ordered Hg0.5Cd0.5S (Pna21, no. 33) was studied in r2SCAN+rVV10, where its distance to the next valence band equals 0.00 eV.

the sodium magnesium cobalt hydride NaMg2CoH8 (P-3m1, no. 164) was studied in DFT (r2SCAN), where its distance to the next valence band equals 1.07 eV.